Calculated properties

Within OFR2, Au$_{2}$MgLi (space group No. 65) is found to have a cell volume of 126.0 Å³, a number of formula units Z of 2 and a volume per atom of 15.75 Å³.

CsLiBa2La4NF15 (space group Cmmm) was studied in r²SCAN+rVV10, where its cell volume V equals 1537 Å³ and its number of formula units Z equals 4.

Within r2SCAN, LiHfF5 (space group I-4) is found to have a unit-cell volume of 195.4 Å³ and a number of atoms in the cell of 14.

Within HSE06, Ba$_{2}$SrO$_{6}$ (space group No. 71) is found to have a unit cell volume (Z = 2) of 282.4 Å³.

Within r2SCAN, NbTaTe$_{8}$ (space group No. 89) is found to have a cell volume V of 300.3 Å³ and a number of formula units Z of 1.

Within r²SCAN+D3(BJ), V$_{2}$MgO$_{2}$F$_{8}$ (space group No. 12) is found to have a cell volume of 357.2 Å³, a number of atoms in the cell of 26 and a volume per atom of 13.74 Å³.

Within PBE+D3(BJ), YSbTe$_{4}$ (space group No. 187) is found to have a unit cell volume (Z = 1) of 190.4 Å³ and a volume per atom of 31.74 Å³.

NiAs-type MoN (space group P63/mmc) was studied in PBEsol, where its unit cell volume (4 atoms) equals 39.03 Å³ and its volume per atom equals 9.759 Å³.

AlPt$_{2}$Sr (space group No. 166) was studied in PBEsol, where its unit cell volume (hexagonal axes) equals 257.6 Å³ and its number of formula units Z equals 3.

MgZnS2 (space group I-42d) was studied in BLYP, where its cell volume V equals 369.1 Å³ and its number of formula units Z equals 4.

TiGeN2O (space group Cc) was studied in HSE06, where its unit cell volume equals 306.7 Å³, its number of formula units Z equals 4 and its volume per atom equals 15.34 Å³.

Within r²SCANh, Zn$_{2}$Ba$_{2}$AsSbF$_{2}$ (space group No. 99) is found to have a cell volume V (8 atoms) of 182.3 Å³ and a volume per atom of 22.78 Å³.

Mg3Au6Zn (space group P21/m) was studied in r2SCAN, where its volume of the unit cell equals 341.4 Å³ and its number of formula units Z equals 2.

PdFe (space group No. 166) was studied in SevenNet-0 (machine-learned potential), where its conventional cell volume (hexagonal axes) equals 82.87 Å³ and its number of atoms in the cell equals 6.

Within r2SCAN, Lu2ScCoC4 (space group Immm) is found to have a unit cell volume (Z = 2) of 190.2 Å³.

Within PBEsol, Mo$_{6}$W (space group No. 69) is found to have a unit cell volume (Z = 4) of 431.2 Å³.